Simulation summary

formula & space group & system & functional & remark & result & lab value \\
\hline
Al2SeSBr2 & P-1 & on the lattice of Al2SeSCl2 & PET-OMAD-S+D3(BJ) (machine-learned potential) & doubtful: it relaxed to a cell whose proportions differ from the given one's by over 8% & softest optical mode frequency at q = 0 (negative if unstable) 44.47 cm-1 & - \\
Ti$_3$Ni$_3$Ge$_2$Si & P$\bar{6}$2m, #189 & - & DFT-HSE06 & - & theoretical E$_{gap}$ 0.00 eV & - \\
PtCd$_2$Ga intermetallic & P6$_3$/mmc, #194 & - & DFT-r2SCAN & - & ω$_p$ 5.89 eV; Fermi-surface rms average of v$_F$ 11.6 ×10⁵ m/s; ρλ 17.1 ×10⁻¹⁶ Ω m²; lowest plasma frequency ω$_p$ 3.15 eV; ω$_p$,max 6.86 eV; ρ$_{0λ}$ along the best axis 12.8 ×10⁻¹⁶ Ω m² & - \\
lanthanum ruthenium rhodium germanide La$_2$Ru$_3$RhGe$_4$ & P$\bar{4}$m2, #115 & - & DFT-r2SCAN & - & stiffness matrix element C$_{11}$ 229 GPa; stiffness matrix element C$_{12}$ 102 GPa; stiffness matrix element C$_{13}$ 75.7 GPa; stiffness matrix element C$_{33}$ 168 GPa; stiffness matrix element C$_{44}$ 67.7 GPa; stiffness matrix element C$_{66}$ 94.6 GPa & - \\
barium yttrium oxide Ba$_2$Y$_2$O$_5$ & C2/m, #12 & hole carriers & r²SCAN+SOC & - & thermoelectric power at 900 K and a carrier density of 1e+18 cm⁻³ 756 μV K⁻¹; thermoelectric power at 900 K and a carrier density of 1e+19 cm⁻³ 558 μV K⁻¹; thermoelectric power at 900 K and a carrier density of 1e+20 cm⁻³ 361 μV K⁻¹; thermoelectric power at 900 K and a carrier density of 1e+21 cm⁻³ 172 μV K⁻¹ & - \\
cadmium(0001) on a lanthanum scandate (001) substrate & - & - & r²SCAN+rVV10 & this method failed a lab check: a work of adhesion's change between two substrates & ideal work of separation 0.66 J/m2; W$_{ad}$ (capped at 2γ_metal) 0.66 J/m2; contact angle θ 64 degrees & - \\
V$_5$Ru$_4$Ir intermetallic & P4/mmm, #123 & - & DFT-r2SCAN & - & imaginary dielectric function ε$_2$ (interband only) at 0.5 eV 105; imaginary dielectric function ε$_2$ (interband only) at 0.75 eV 69; imaginary dielectric function ε$_2$ (interband only) at 1 eV 48; imaginary dielectric function ε$_2$ (interband only) at 1.25 eV 37; imaginary dielectric function ε$_2$ (interband only) at 1.5 eV 37; imaginary dielectric function ε$_2$ (interband only) at 2 eV 37 & - \\
Bi$_2$B$_8$O$_{15}$ (bismuth octaborate) & P$\bar{1}$, #2 & - & DFT-r2SCAN & - & electron effective mass at 11° from the a axis 1.0 m₀; conduction-band effective mass 11° off the ac-plane normal 4.0 m₀ & - \\
CsTlGeCl$_5$Br & Imm2, #44 & - & DFT-r2SCAN & - & softest optical mode frequency at q = 0 (negative if unstable) 12.31 cm-1 & - \\
elpasolite-type (NH$_4$)$_2$NaAlF$_6$ & - & hole carriers & r²SCAN+SOC & The holes are so heavy that they may hop rather than move in bands, which the calculation assumes & maximum power factor per unit relaxation time (PF/τ) at 300 K 19 ×10¹⁰ W/(m K² s); maximum power factor per unit relaxation time (PF/τ) at 600 K 17 ×10¹⁰ W/(m K² s); maximum power factor per unit relaxation time (PF/τ) at 900 K 15 ×10¹⁰ W/(m K² s) & - \\
lanthanum nickel phosphide LaNi$_2$P$_2$ & P4/nmm, #129 & - & DFT-r2SCAN & - & number of electrons in occupied 5d states per La atom 2.4; number of electrons in occupied 4f states per La atom 0.2; La 4f-band center vs. E$_F$ (occupied states) -2.23 eV; number of electrons in occupied 3d states per Ni atom 8.8; Ni 3d-band center vs. E$_F$ (occupied states) -2.31 eV; number of electrons in occupied 3p states per P atom 3.7 & - \\
Co$_2$IO$_6$ & P2/m, #10 & - & r²SCAN+U & - & energy above the convex hull 25 meV atom⁻¹; density 5.49 g/cm3; formation enthalpy with spin-orbit coupling -0.796 eV atom⁻¹ & - \\
a-Hf$_{0.9}$Ca$_{0.1}$O$_{1.9}$ deposited on 4H-SiC & - & - & r²SCAN with hybrid band edges & a learned potential made the glass; this method failed a lab check: barrier for electrons & conduction band offset (barrier for electrons) 1.029 eV & - \\
In3GaTeSe3 & Cm & - & DFT (LDA) & doubtful: it includes the strain energy of another functional's geometry & energy difference ΔE with respect to the Pm arrangement having 39% dissimilar-atom pairs 2.239 meV atom⁻¹ & - \\
CoNi$_7$Pt$_4$ intermetallic & P$\bar{1}$, #2 & - & DFT-r2SCAN & - & average Co Bader charge 0.45 e; average Ni Bader charge 0.24 e; average Pt Bader charge -0.53 e & - \\
TiCo3CuAl & Amm2 & - & DFT-PBEsol & - & density of states within about 0.2 eV of the Fermi energy 0.971 states/eV per atom; spin polarization near the Fermi level -39.38 %; largest atomic spin magnetic moment 0.946 Bohr magnetons & - \\
lanthanum palladium copper phosphide La$_2$Pd$_3$CuP$_4$ & P$\bar{4}$m2, #115 & - & DFT-r2SCAN & - & imaginary dielectric function ε$_2$ (interband only) at 3 eV 13; imaginary dielectric function ε$_2$ (interband only) at 5 eV 7.4 & - \\
magnesium cadmium sulfide Mg$_2$CdS$_3$ & Fdd2, #43 & substitutional aluminum on the magnesium site ($\mathrm{Al_{Mg}}$), site 8a at 0 0 0 & r²SCAN with HSE06 band edges & - & charge-state transition level (+/0) referenced to the VBM 3.50 eV; charge-state transition level (+/0) under the CBM 0.07 eV & - \\
RhPt4Cu3 & I4/mmm & - & DFT-r2SCAN & - & 400–700 nm absorption cross section per volume of a sphere in water in the small-particle limit 13 μm²/μm³; 700–1350 nm absorption cross section per volume of a sphere in water in the small-particle limit 2.3 μm²/μm³ & - \\
Hg$_2$Zn$_3$Se$_4$Te & R3m, #160 & at 4 GPa & DFT-HSE06 & - & theoretical E$_{gap}$ 0.76 eV & - \\
Sm(IO$_3$)$_3$·2H$_2$O & P$\bar{1}$, #2 & - & r²SCAN+rVV10 & - & ratio of bulk modulus to shear modulus 1.64; longitudinal sound velocity 3.41 km s⁻¹; shear-wave speed c$_s$ 1.97 km s⁻¹; average acoustic velocity 2.19 km s⁻¹; θ$_D$ 281 K; κ$_L$,min 0.76 W/mK & - \\
gadolinium ruthenium germanide GdRuGe & Pnma, #62 & - & DFT-r2SCAN & - & ρλ product along the least favorable axis 46.0 ×10⁻¹⁶ Ω m²; transport spin polarization -18 % & - \\
KAlH$_4$P$_4$O$_{14}$ & P$\bar{1}$, #2 & conduction electrons & HSE06+SOC & - & thermoelectric power at 900 K and a carrier density of 1e+18 cm⁻³ -552 μV K⁻¹; thermoelectric power at 900 K and a carrier density of 1e+19 cm⁻³ -355 μV K⁻¹; thermoelectric power at 900 K and a carrier density of 1e+20 cm⁻³ -170 μV K⁻¹ & - \\
sodium silver hafnium telluride Na$_2$Ag$_2$HfTe$_4$ & C2/m, #12 & - & r²SCAN+rVV10 & - & V$_{zz}$(Hf) -9.67 ×10²¹ V/m²; EFG asymmetry parameter η at the Hf site 0.45; magnitude of C$_Q$(Hf) 788 MHz; maximum hafnium nuclear quadrupole resonance (NQR) frequency 165 MHz & - \\
Ti$_2$RhPtAl$_2$ intermetallic & P$\bar{6}$m2, #187 & - & DFT-r2SCAN & - & 400–700 nm absorption cross section per volume of a sphere in water in the small-particle limit 16 μm²/μm³; 700–1350 nm absorption cross section per volume of a sphere in water in the small-particle limit 4.8 μm²/μm³ & - \\
GeO$_2$ (germanium dioxide) & I4$_1$/amd, #141 & - & DFT-HSE06 & - & theoretical E$_{gap}$ 4.49 eV & GeO2 (rutile, P42/mnm): band gap 4.68 eV \\
GdPd$_3$ intermetallic & Pm$\bar{3}$m, #221 & - & DFT-r2SCAN & - & modulus of rigidity (G) 56.9 GPa; Young modulus 150 GPa; Poisson ratio 0.32; density 11.4 g/cm3; bulk modulus of elasticity 135 GPa; universal anisotropy index A^U 0.22 & - \\
calcium tin oxide Ca$_3$Sn$_2$O$_7$ & Cmc2$_1$, #36 & (100)-oriented surface, O-terminated, with Ca beneath, from the bulk band edges & DFT-HSE06 & - & surface ionization potential (IP) 5.87 eV & - \\
Ta$_{50}$Si$_{20}$N$_{30}$ glass (at.%) & - & - & DFT-r2SCAN & a learned potential made the glass & Kubo-Greenwood resistivity at 300 K 272 μΩ-cm & - \\
alpha-quartz SiO2 & P3221 & interstitial Au, in the growth that favours it most & r²SCAN with HSE06 band edges & further charges may be stable & formation energy at the VBM for charge state +2 -0.48 eV; formation energy at the VBM for charge state +1 0.32 eV; formation energy at the VBM for charge state 0 5.29 eV; formation energy at the VBM for charge state -1 10.18 eV & - \\
Ta$_5$NbPt$_2$ intermetallic & P$\bar{4}$m2, #115 & - & DFT-r2SCAN & - & real part of the dielectric function at 633 nm 0.90; dielectric loss factor ε″ at 633 nm wavelength 36 & - \\
Li$_2$CrP$_2$O$_7$ & P2$_1$, #4 & - & r²SCAN+U & - & conduction-band effective mass 6.60 m₀ & - \\